[PBEsol] Hf3C2 (P-3m1): volume of the unit cell (5 atoms) = 72.77 Å³